Calculated properties

Within optB86b-vdW, ZnMnSe2 in P-4m2, tetragonal (remark: not the ground state) is found to have a unit cell volume (4 atoms) of 91.45 Å³.

Within DFT-r2SCAN, Al3Cr in I4/mmm, tetragonal is found to have a unit cell volume (Z = 2) of 117.6 Å³.

Within DFT-r2SCAN, FeCoNi8 in P4/m is found to have a unit cell volume of 106.6 Å³ and a number of formula units Z of 1.

Within r2SCAN+rVV10, KI2Cl in P2/m, monoclinic is found to have a unit cell volume of 159.6 Å³ and a number of formula units Z of 1.

Within r2SCAN+rVV10, ordered Sn0.5Ge0.5Se in Pmn2_1, orthorhombic is found to have a unit cell volume (8 atoms) of 202.7 Å³.

Within r2SCAN+U, Ni3CdO6 in R3, rhombohedral is found to have a unit cell volume (hexagonal axes) of 298.2 Å³, a number of atoms in the cell of 30 and a volume per atom of 9.940 Å³.

OsTi2Hf in Fm-3m, cubic was studied in DFT-r2SCAN, where its unit cell volume (16 atoms) equals 267.5 Å³.

NbMnCa2O6 in P4/mmm, tetragonal was studied in DFT-PBE, where its unit cell volume equals 121.6 Å³ and its number of formula units Z equals 1.

Within DFT-PBEsol, HfMnCu2S4 in I-42m, tetragonal (remark: not the ground state) is found to have a unit cell volume (Z = 2) of 310.2 Å³.

Within DFT-r2SCAN, lithium cesium molybdate in F-43m, cubic is found to have a unit cell volume of 625.0 Å³, a number of atoms in the cell of 28 and a volume per atom of 22.32 Å³.

Within PET-OMat-S (machine-learned potential), ordered SrSe0.5Te0.5 in P4/mmm, tetragonal is found to have a unit cell volume of 139.4 Å³, a number of atoms in the cell of 4 and a volume per atom of 34.85 Å³.

Within HSE12, ordered PbSe0.75Te0.25 in Cmmm, orthorhombic is found to have a unit cell volume (16 atoms) of 489.4 Å³ and a volume per atom of 30.59 Å³.